crystal  symmetry  system  method  remark  result
RbLuO$_2$  R-3m  substitutional chlorine on the oxygen site (Cl$_{O}$), growth conditions most conducive to defect formation  r2SCAN with HSE06 band edges  further charges may be stable  defect formation energy ΔH$_D$,q (q = 0, E$_F$ = E$_V$) 4.59 eV
RbH$_2$PO$_3$  P2$_1$/c  substitutional carbon on the oxygen site (C$_{O}$), 4e site (0.33, 0.13, 0.76), in equilibrium with the decomposition products of the host  r2SCAN with HSE06 band edges  -  defect formation energy ΔH$_D$,q (q = +2, E$_F$ = E$_V$) -0.35 eV; defect formation energy ΔH$_D$,q (q = +1, E$_F$ = E$_V$) 2.63 eV; defect formation energy ΔH$_D$,q (q = 0, E$_F$ = E$_V$) 5.65 eV; defect formation energy ΔH$_D$,q (q = -1, E$_F$ = E$_V$) 9.07 eV; defect formation energy ΔH$_D$,q (q = -2, E$_F$ = E$_V$) 15.08 eV
ilmenite-type ZnSnO$_3$  R-3  substitutional nickel on the tin site (Ni$_{Sn}$), growth conditions most conducive to defect formation  r2SCAN with HSE06 band edges  further charges may be stable  defect formation energy ΔH$_D$,q (q = 0, E$_F$ = E$_V$) 1.11 eV; defect formation energy ΔH$_D$,q (q = -1, E$_F$ = E$_V$) 3.60 eV; defect formation energy ΔH$_D$,q (q = -2, E$_F$ = E$_V$) 6.37 eV
ordered AlSb$_{0.125}$As$_{0.875}$  F-43m  antimony self-interstitial (Sb$_{i}$), growth conditions most conducive to defect formation  r2SCAN with HSE06 band edges  -  defect formation energy ΔH$_D$,q (q = +3, E$_F$ = E$_V$) 2.85 eV; defect formation energy ΔH$_D$,q (q = +2, E$_F$ = E$_V$) 3.21 eV; defect formation energy ΔH$_D$,q (q = +1, E$_F$ = E$_V$) 3.14 eV